Simulation summary

1. PdHgCl$_6$ [P-31c]: r2SCAN+rVV10 shifted to the HSE06 gap refractive index in the long-wavelength limit 2.28, ε$_{inf}$ 5.20, index of refraction at 589 nm 2.55, long-wavelength Δn 0.003, birefringence at 589 nm 0.026, optical absorption edge at 1 μm⁻¹ (direct transitions only) 2.38 eV
2. scandium vanadate (ScVO$_4$) [Cmcm], tantalum-for-vanadium substitution, 1-in-6 replacement: r²SCAN substitution energy -1.0 eV
3. Ca3Cu2Al9 [Immm]: r²SCAN average Bader volume of Ca 13.9 Å^3, average Bader volume of Cu 21.8 Å^3, average Bader volume of Al 20.3 Å^3
4. InZnON [Pmc2$_1$]: r²SCAN zinc phonon band centre 171 cm⁻¹, indium phonon band centre 159 cm⁻¹, oxygen phonon band centre 388 cm⁻¹, nitrogen phonon band centre 543 cm⁻¹
5. MoTiCN [P31m]: HSE06 D(E) averaged from about 0.4 eV below to about 0.4 eV above E$_F$ 0.355 states/eV per atom
6. FeHf$_{10}$Sb$_5$ [I422]: r²SCAN magnitude of the Fe spin magnetic moment with spin-orbit coupling 2.57 μB
7. BiAg$_3$Y$_2$S$_6$ [C2/m]: HSE06 ε$_{inf}$ 8.28, refraction index 2.88, birefringence 0.244, reflectivity below the band gap 0.235, electronic polarizability α$_e$ 44.1 Å³ per formula unit
8. Sr$_6$Se$_5$ [C2/m], hole transport: r2SCAN+SOC (remark: The undoped crystal's own electrons and holes change the coefficient by 10 μV/K or more up to 10¹⁸ per cm³ at 300 K, up to 10²⁰ at 600 K and up to 10²⁰ at 900 K, and the second set's often at heavier doping and lower temperature too. Those values, of which some even have their sign reversed, hang on the gap, and on giving electrons and holes the same relaxation time. r2SCAN usually makes a gap too narrow. HSE06 gives these bands a gap of 0.71 eV) Seebeck coefficient at 900 K and a carrier concentration of 1e+18 cm⁻³ -260 uV/K, Seebeck coefficient at 900 K and a carrier concentration of 1e+19 cm⁻³ -249 uV/K, Seebeck coefficient at 900 K and a carrier concentration of 1e+20 cm⁻³ -31 uV/K, Seebeck coefficient at 900 K and a carrier concentration of 1e+21 cm⁻³ 163 uV/K
9. W2MnRh9 [P4/mmm]: r²SCAN site-projected magnetic moment of Mn 3.92 μB
10. Sn(HF2)F3 [C2/c]: r2SCAN+rVV10 per-atom electron population of the occupied Sn(5s) states 0.5, occupied Sn 5s band center relative to the valence band maximum -5.73 eV, per-atom electron population of the occupied Sn(5p) states 0.7, occupied Sn 5p band center relative to the valence band maximum -3.30 eV, per-atom electron population of the occupied H(1s) states 0.3, occupied H 1s band center relative to the valence band maximum -6.24 eV
11. scheelite-type hafnium germanate: PBE0 shear modulus of a randomly oriented polycrystal 106 GPa, isotropic Young's modulus 276 GPa, ν$_{iso}$ 0.307, elastic stiffness c11 446 GPa, elastic stiffness c12 184 GPa, elastic stiffness c13 144 GPa
12. titanite-type TaAlCaO$_5$: HSE06 calculated direct band gap 5.65 eV, calculated band gap including spin-orbit coupling 5.54 eV